Task: estimate the GGA-PBE result for Ti7N8 (space group Fm-3m).
Answer: average volume per atom 10.0 Å³/atom

Q: What does GGA-PBE give for tetragonal Al2I7Rb (space group I4_1)?
A: The density is 1.85 g/cc, the signed distance to the hull of all other phases (positive above) is 15 meV atom⁻¹ and the cohesive energy of the solid is 2.55 eV/atom.

Q: What does MACE-MPA-0 (machine-learned potential) give for Ga_Si (site 4 of 7) in monoclinic GeSi7 (space group P2_1/m) (1 in 28)?
A: The substitution energy is 0.33 eV.

Q: What does GGA-PBE give for tetragonal Na4S4Sn (space group P-42_1c)?
A: The shear modulus is 10.9 GPa and the modulus of elasticity is 28 GPa.